r2SCAN+rVV10 run on C14H11F6N2OP (P-1) finished: mean Bader basin volume V_Bader of C = 10.1 Å³, mean Bader basin volume V_Bader of H = 5.5 Å³, mean Bader basin volume V_Bader of P = 2.1 Å³, mean Bader basin volume V_Bader of O = 18.0 Å³, mean Bader basin volume V_Bader of N = 12.4 Å³, mean Bader basin volume V_Bader of F = 14.6 Å³
WC run on PbMn2F6 (P-31m) finished: average electron effective mass = 0.64 m_e